Calculated properties

Calculations on a-Sb₃₄Ge₃₂Te₃₄ with r²SCAN+rVV10 (remark: a learned potential made the glass) yield an isochoric specific heat capacity from harmonic phonons at 500 K of 0.228 J/g·K and an isochoric specific heat capacity from harmonic phonons at 600 K of 0.229 J/g·K.
Calculations on a-Si₀.₈₄Ba₀.₀₆B₀.₀₅Y₀.₀₅O₁.₃₂₈N₀.₃₇₅ with r²SCAN+rVV10 (remark: a learned potential made the glass) yield an isochoric specific heat capacity from harmonic phonons at 100 K of 0.228 J/g·K, an isochoric specific heat capacity from harmonic phonons at 150 K of 0.356 J/g·K, an isochoric specific heat capacity from harmonic phonons at 200 K of 0.466 J/g·K, an isochoric specific heat capacity from harmonic phonons at 250 K of 0.559 J/g·K, an isochoric specific heat capacity from harmonic phonons at 300 K of 0.637 J/g·K and an isochoric specific heat capacity from harmonic phonons at 400 K of 0.757 J/g·K.